Simulation summary

HSE06 run on monoclinic BeGeAsP [Cc, #9] finished: theoretical VBM–CBM gap = 1.4 eV
DD-RSH-CAM run on rhombohedral BaSr2(AsO4)2 [R-3m, #166], missing O atom, Wyckoff position 18h (0.16, 0.84, 0.56) (remark: further charges may be stable; The perfect crystal gains by a distortion that a defect or a carrier set off in another calculation, so it is probably unstable at 0 K, and these numbers are for the undistorted form) finished: (0/2+) charge transition level above the VBM = 4.08 eV, (0/2+) charge transition level below the CBM = 4.08 eV
PBEsol run on tetragonal ScRhAu2 [P4/mmm, #123], Nb incorporated on the Sc sublattice, 1-in-8 replacement finished: N(E) within ~0.4 eV of EF = 0.397 states/eV per atom
HSE06 run on tetragonal Pd5Ag2Sb [I4/mmm, #139] finished: theoretical VBM–CBM gap = 0.0 eV
r2SCAN run on orthorhombic YPtSi2 [Immm, #71] finished: incompressibility = 139 GPa
HSE06 run on trigonal ordered In0.5Ga0.5Sb [P3m1, #156] finished: theoretical VBM–CBM gap = 0.2 eV [experiment: In0.5Ga0.5Sb (alloy, F-43m): band gap = 0.43 eV]
r2SCAN run on CuAuSe4 [P21/m] (remark: without LO-TO splitting) finished: highest-frequency Γ mode without LO–TO splitting = 244 cm-1
HSE06 run on orthorhombic magnesium orthogermanate [Imma, #74], N incorporated on the O sublattice, Wyckoff position 8i (0.22, 0.25, 0.0) finished: acceptor ionization energy (1-/0) = 2.56 eV, (1-/0) charge transition level below the CBM = 2.37 eV
optB88-vdW run on HfZrTiTeSe5 [P1], on the lattice of HfZrTiTeS5 finished: N(E) within ~0.2 eV of EF = 0.243 states/eV per atom
r2SCAN+U run on monoclinic iron(III) titanate [Cc, #9] finished: maximum altermagnetic splitting ΔE_max = 0.21 eV, average AM spin splitting = 0.055 eV, energy gain of the most stable altermagnetic configuration over the lowest non-altermagnetic one = 31.5 meV per magnetic atom
r2SCAN run on monoclinic Cu2GaSe2S [Cc, #9] finished: C11 = 119 GPa, C12 = 55.3 GPa, C13 = 51.6 GPa, C22 = 122 GPa, C23 = 49.7 GPa, C33 = 127 GPa
r2SCAN+rVV10 run on cubic Rb2LiSbBr6 [Fm-3m, #225] finished: E_f = -1.4 eV per atom
HSE06 run on Cs2IrBr4Cl2 [I4/mmm] finished: theoretical VBM–CBM gap = 1.1 eV
r2SCAN run on orthorhombic Sc2TiNi2 [Immm, #71] finished: average Sc Bader charge = 1.45 e, average Ti Bader charge = 0.62 e, average Ni Bader charge = -1.77 e
Stillinger-Weber (force field) run on rhombohedral Cd2Zn2S3Te [R3m, #160], (0001) in-plane biaxial strain of -1% finished: atomic volume = 24 A^3/atom
r2SCAN+rVV10 run on RbAg2CeCl8 [P-1] finished: energy above the ground-state hull = 80 meV per atom, cohesive energy per atom = 3.40 eV per atom, mass per unit volume = 3.60 g cm⁻³
HSE06 run on rhombohedral Cd2HgZnS4 [R3m, #160] finished: atomic volume = 24 A^3/atom
r2SCAN run on tetragonal CaPd9Sb2 [P4/mmm, #123] finished: plasma frequency = 2.76 eV, Fermi-surface rms average of vF = 4.15 ×10⁵ m/s, ρ·λ = 29.2 ×10⁻¹⁶ Ω m², lowest plasma frequency ωp = 2.72 eV, largest principal plasma frequency = 2.79 eV, ρ × λ (best axis) = 28.7 ×10⁻¹⁶ Ω m²
r2SCAN+rVV10 shifted to the HSE06 gap run on trigonal RbKSn2As2 [P3m1, #156] finished: theoretical absorption threshold measured from the band-gap energy = 0.28 eV, photon energy at which the direct absorption coefficient reaches 10 μm⁻¹ = 2.18 eV, direct absorption coefficient at 589 nm = 9.1 per μm, ideal solar cell efficiency η (thickness L = 0.5 μm, direct absorption) = 21.7 %
r2SCAN + spin-orbit coupling run on monoclinic K3SiSe3 [C2/m, #12] finished: spin splitting ΔEVB = 0.00 meV, k-linear spin-splitting coefficient of the valence band = 0.00 eV Å, magnitude of the conduction-band spin splitting = 0.00 meV, k-linear conduction-band spin-splitting coefficient = 0.00 eV Å
HSE06 run on HfO2 glass, S incorporated on the Hf site (remark: this method missed its lab check; a learned potential made the glass; often inside a band) finished: standard deviation of the vertical +1 → +2 trap level above the valence band edge, taken over sites = 0.21 eV
r2SCAN+U run on monoclinic manganous carbonate [P2/c, #13] finished: shear elastic modulus = 34.8 GPa, Young's modulus = 94.4 GPa, Poisson's ratio ν = 0.35, mass per unit volume = 3.56 g cm⁻³, bulk modulus under hydrostatic loading = 105 GPa, elastic anisotropy index Aᵁ = 1.9 [experiment: MnCO3 (R-3c): bulk modulus = 107 GPa; MnCO3 (rhombohedral, R-3c): density = 3.7 g/cm³ (single crystal)]
r2SCAN+U run on orthorhombic CrWO4 [Cmmm, #65] finished: magnetic moment = 0.7 μ_B/atom
HSE06+BSE run on delafossite CuAlO2 [R-3m], +0.8% uniaxial strain along [11-20] finished: lowest dipole-allowed exciton energy = 3.586 eV, BSE refractive index at 589 nm = 2.464